[the Boltzmann equation for a metal (on r²SCAN's electron-phonon coupling, with PBEsol's spin-orbit correction)] Ti5Sn3 (No. 193): mean free path of electrons at 300 K in r2SCAN, with any correction for spin-orbit coupling = 2.9 nm, phonon-limited resistivity at 300 K in r2SCAN, with any correction for spin-orbit coupling = 95.25 μΩ cm, resistivity at 300 K of a square wire 8 nm wide in r2SCAN, with any correction for spin-orbit coupling = 66.3 μΩ cm, Drude lifetime of the electrons at 300 K in r2SCAN, with any correction for spin-orbit coupling = 12.0 fs, ratio of the highest to the lowest resistivity by direction in r2SCAN, with any correction for spin-orbit coupling = 2.56, phonon-limited resistivity at 300 K along the best direction in r2SCAN, with any correction for spin-orbit coupling = 56.59 μΩ cm
[phonons alone in r²SCAN, at 300 K] Zr3ZnN (No. 63): mean free path of electrons at 300 K in r2SCAN, with any correction for spin-orbit coupling = 3.4 nm, phonon-limited resistivity at 300 K = 57.27 μΩ cm
[phonons alone in r²SCAN, at 300 K] Sc3GaN2 (P63/mmc): mean free path of electrons at 300 K in r2SCAN, with any correction for spin-orbit coupling = 4.9 nm, phonon-limited resistivity at 300 K = 49.10 μΩ cm